Computed values

Within r²SCAN, Zn$_2$Mg$_3$Sr$_2$ [C2/m] is found to have a width of hyperbolic range of 0.00 eV and a mean interband ε2 from 800 to 2500 nm of 38.
Within r²SCAN, CoHfLa [P4/nmm] is found to have a volume of 21.8 Å³/atom.